Simulation summary

At the HSE06+D3 level, C₅H₉NO₆S (P1̄) (+3% [001] uniaxial strain) shows a calculated smallest direct gap of 4.723 eV, an energy relative to the unstrained cell of 0.312 meV/atom and a uniaxial stress, positive in tension of 0.769 GPa.